AlB2-type TaB2, Ta 4f core level, reference: tantalum, in space group 229 / DFT (r2SCAN) / binding energy from the Fermi level 23.58 eV / binding energy shift 1.98 eV / initial state part of the shift 1.91 eV / screening part of the shift 0.07 eV
distorted perovskite CaHfS3 / DFT (r2SCAN) / energy above hull 30 meV/atom / cohesive energy 5.50 eV/atom / density 4.78 g/cm³ / formation energy with spin-orbit coupling -2.040 eV/atom
Zr3Pd2Zn [P4/mmm, No. 123] / DFT (r2SCAN) / colour CIELAB (L*) 80 / colour CIELAB (a*) -1 / colour CIELAB (b*) 13 / colour CIELAB (C*) 13
SnTiGe2Te2 [P4mm, No. 99] / hybrid DFT (HSE06) / formation energy -0.16 eV per atom
Cu2AuGa [P4/mmm] / DFT (r2SCAN) / plasma frequency 8.57 eV / rms Fermi velocity 11.7 ×10⁵ m/s / resistivity times mean free path 7.95 ×10⁻¹⁶ Ω m² / lowest plasma frequency 8.07 eV / highest plasma frequency 8.80 eV / resistivity times mean free path along best axis 7.67 ×10⁻¹⁶ Ω m²
Y4Ge3 [I-43d] / DFT (r2SCAN) / shear modulus 46 GPa / Young's modulus 114 GPa
Fe72Ta8B20 glass / DFT (r2SCAN) (remark: a learned potential made the glass) / density 8.57 g/cm³
La4Bi2SbN2 [C2/m] / r²SCAN+rVV10 / absorption of a small sphere in water (400 to 700 nm) 13 μm²/μm³ / absorption of a small sphere in water (700 to 1350 nm) 6.4 μm²/μm³
TiS2I2 [P-1, No. 2], sheet, 1 monolayer / HSE06+D3 / calculated band gap 1.76 eV
SrGaPO [P63mc, No. 186], evaluated at temperature T = 600 K / DFT (r2SCAN) / median free path (heat carriers) 16 nm / median speed (heat carriers) 2.7 km/s / median lifetime (heat carriers) 6.3 ps
Ca3InP3 [Pnma] / DFT (r2SCAN) / bulk over shear modulus 1.56 / longitudinal sound speed 5.46 km/s / transverse sound speed 3.21 km/s / mean sound speed 3.56 km/s / Debye temperature 366 K / minimum lattice thermal conductivity 0.79 W/(m K)
Au8Mn3Cu [C2/m, No. 12] / HISS (remark: doubtful: the cell and its end members may not have kept one structure) / energy of mixing from Au2Cu and Au2Mn in the I4/mmm structure 21.15 meV/atom
CaAg8Al4 [I4/mmm] / DFT (r2SCAN) / formation energy -0.18 eV per atom
α-cristobalite SiO2 [P41212, No. 92] / BEEF-vdW / lowest optical phonon at the zone centre (negative if imaginary) 56.59 cm⁻¹
L12 PdCu3 [Pm-3m, No. 221], 1.5 GPa / hybrid DFT (HSE06) / lowest optical phonon at the zone centre (negative if imaginary) 145.8 cm⁻¹
CsFeI4 [P21/c, No. 14] / hybrid DFT (HSE06) / calculated least direct gap 2.22 eV / calculated band gap with spin-orbit coupling 2.08 eV